DFT results

MgYAu2 [P63/mmc] was studied in PET-MAD-S 1.6 (machine-learned potential), where its volume of the unit cell (Z = 2) equals 170.2 Å³.
F12 K2 Sn1 W1 [Cmmm, No. 65] was studied in GGA-PBE, where its volume of the unit cell (Z = 2) equals 620.7 Å³.
Within SOGGA, CdHg3Te4 [I-42m] is found to have a volume of the unit cell of 544.4 Å³ and a number of atoms in the cell of 16.
Within GGA-PBEsol, Sr2IBr3 [P-4m2] is found to have a volume of the unit cell of 208.3 Å³, a number of atoms in the cell of 6 and a volume per atom of 34.71 Å³.
ZnPtV2O8 [Pmma] was studied in r²SCAN, where its volume of the unit cell (24 atoms) equals 293.3 Å³.
Ge3 Se2 Sn2 Te3 [R3m, No. 160] was studied in HSE, where its volume of the unit cell (hexagonal axes) equals 832.8 Å³, its number of atoms in the cell equals 30 and its volume per atom equals 27.76 Å³.
F2 Fe2 O1 Pb2 S2 [I4/mmm, No. 139] was studied in HSE, where its volume of the unit cell equals 302.1 Å³ and its number of atoms in the cell equals 18.
Within MACE-MPA-0 (machine-learned potential), Co1 Mn1 Zn2 [P4/mmm, No. 123] is found to have a volume of the unit cell (4 atoms) of 52.22 Å³.
N6 Nb4 Ta1 Zr1 [P3m1, No. 156] was studied in GGA-PBE, where its volume of the unit cell (Z = 1) equals 131.9 Å³ and its volume per atom equals 10.99 Å³.
C₂H₂Cl₄ [P2₁/c, No. 14] was studied in HSE06+D3, where its volume of the unit cell (Z = 2) equals 301.9 Å³.
Within GGA-PBE, Fe1 Ga2 Gd1 [Cmmm, No. 65] is found to have a volume of the unit cell of 305.3 Å³ and a number of formula units Z of 4.
Ge3 Se14 Sm6 [P3, No. 143] was studied in r²SCAN+rVV10, where its volume of the unit cell equals 572.5 Å³ and its number of formula units Z equals 1.